First-principles data

With r2SCAN, we obtain for Ni4PdPt (Amm2) a unit-cell volume of 146.6 Å³ and a number of atoms in the cell of 12.

With r2SCAN, we obtain for YScF₆ (#225) a unit-cell volume of 590.9 Å³ and a number of formula units Z of 4.

Calculations on V₂ZnSi₃ (#5) with r2SCAN yield a unit-cell volume of 1845 Å³, a number of formula units Z of 24 and a volume per atom of 12.81 Å³.

With r2SCAN, we obtain for LaZnIn2Al (I4mm) a unit-cell volume (Z = 2) of 232.8 Å³.

With HSE06, we obtain for GaAlB₂As₃P (#6) a unit-cell volume (8 atoms) of 140.4 Å³.

Calculations on thallium(I) hexafluoroantimonate (TlSbF₆) (#148) with PBEsol yield a unit-cell volume (hexagonal axes) of 389.9 Å³ and a number of formula units Z of 3.

Calculations on GaB₂NSb₂ (#156) with LDA yield a unit-cell volume of 94.26 Å³ and a number of formula units Z of 1.

Calculations on ZnCdSn2O6 (R3) with PW91+U yield a unit-cell volume (hexagonal axes) of 373.1 Å³ and a number of formula units Z of 3.